Computed values

With r2SCAN meta-GGA, we obtain for Na3BaAcO4 [Cm] a cell volume V (18 atoms) of 327.4 Å³.
With DFT-LDA, we obtain for VGeS₄ [I4₁md] a cell volume V of 433.1 Å³ and a number of formula units Z of 4.